Computed values

chalcopyrite CuInS2 (I-42d), (110) surface
functional: HSE06, as a correction to r²SCAN+rVV10
surface ionisation energy by HSE06 at the most stable face: 5.85 eV
surface electron affinity by HSE06: 4.45 eV
lab value: CuInS2 (I-42d): surface ionisation energy 5.05 eV; CuInS2 (chalcopyrite, I-42d): surface electron affinity 4.04 eV